| Formula | Symmetry | Functional | Result |
|---|---|---|---|
| BaHS(BH₄) | Cm | r²SCAN | magnetic moment 0.0 μB per atom |
| LiPd₅P | P4/mmm | r²SCAN | formation energy -0.5 eV per atom |
| CsTlF2 | P21/m | r2SCAN+rVV10 | volume 24 Å³ per atom |
| CuReO3F2 | P21/m | r²SCAN | volume 13 Å³ per atom |
| Li₂HgBr₄ | I4̄2m | PBEsol | magnetic moment 0.0 μB per atom |
| EuBiS2F | P4/nmm | r²SCAN | magnetic moment 1.4 μB per atom |
| HgTl2Sb | P4/nmm | PET-OMat, quasi-harmonic to first order, on a structure that the potential relaxed and DFT didn't | mean linear thermal expansion at 300 K by a learned potential 28.2 10⁻⁶/K; mean Grüneisen parameter at 300 K by a learned potential 1.95; thermal pressure coefficient at 300 K by a learned potential 2.69 MPa/K; thermal expansion along a at 300 K by a learned potential -102.1 10⁻⁶/K; thermal expansion along b at 300 K by a learned potential -102.1 10⁻⁶/K; thermal expansion along c at 300 K by a learned potential 288.8 10⁻⁶/K |
| Ca₂HgN | R3̄m | r2SCAN+rVV10 | formation energy -0.8 eV per atom |
| KICl₂ (potassium dichloroiodate) | Amm2 | r²SCAN | density 2.52 g/cm³; energy above competing phases 57 meV/atom; cohesive energy 2.38 eV/atom |
| CaSnN₂ | R3̄m | BLYP | volume 21 Å³ per atom |
| AcB₆ | Pm3̄m | phonons alone in PBEsol, at 300 K | mean free path of electrons at 300 K 35.6 nm |
| ordered PbSe₀.₂₅S₀.₇₅ | Pm3̄m | PBE | calculated band gap 0.4 eV |